At the r2SCAN level, tetragonal BaPd2S3 [No. 92] shows a field gradient Vzz (Ba) of -3.72 ×10²¹ V/m², a field gradient's asymmetry (Ba) of 0.96, a quadrupole coupling size (Ba) of 21.2 MHz and a highest NQR line (Ba) of 12.1 MHz.
At the r2SCAN level, tetragonal Sr2Au4GaGe3 [No. 115] shows a field gradient Vzz (Sr) of 1.56 ×10²¹ V/m², a field gradient's asymmetry (Sr) of 0.60, a quadrupole coupling size (Sr) of 11.5 MHz, a highest NQR line (Sr) of 1.86 MHz, a field gradient Vzz (Ga) of -4.58 ×10²¹ V/m² and a field gradient's asymmetry (Ga) of 0.00.
According to r2SCAN, La2MgHf [P4/mmm] has a field gradient Vzz (La) of -13.2 ×10²¹ V/m², a field gradient's asymmetry (La) of 0.00, a quadrupole coupling size (La) of 65.7 MHz, a highest NQR line (La) of 14.1 MHz, a field gradient Vzz (Mg) of -0.19 ×10²¹ V/m² and a field gradient's asymmetry (Mg) of 0.00.
According to r2SCAN, tetragonal Li2YAsO [No. 123] has a field gradient Vzz (Li) of -0.31 ×10²¹ V/m², a field gradient's asymmetry (Li) of 0.20, a quadrupole coupling size (Li) of 0.302 MHz, a highest NQR line (Li) of 0.152 MHz, a field gradient Vzz (Y) of -10.3 ×10²¹ V/m² and a field gradient's asymmetry (Y) of 0.00.